Q: What does r2SCAN with HSE06's shift give for amorphous B0.62Ca0.21Si0.17O0.868N0.408 (remark: a learned potential made the glass)?
A: The calculated Tauc bandgap E_g is 5.215 eV and the refractive index at a wavelength of 633 nm is 1.691.

Task: estimate the r2SCAN with HSE06's shift result for amorphous Al50Hf50 oxide (remark: a learned potential made the glass).
Answer: calculated Tauc bandgap E_g 5.721 eV and refractive index at a wavelength of 633 nm 1.912

Task: estimate the r2SCAN with HSE06's shift result for SiCaO$_{x}$N$_{y}$ glass (Si:Ca = 51:49, O:N = 61:39) (remark: a learned potential made the glass).
Answer: calculated Tauc bandgap E_g 4.718 eV and refractive index at a wavelength of 633 nm 1.836

Q: What does r2SCAN with HSE06's shift give for amorphous Si0.73Ba0.17Al0.1O0.501N0.853 (remark: a learned potential made the glass)?
A: The calculated Tauc bandgap E_g is 4.582 eV and the refractive index at a wavelength of 633 nm is 1.856.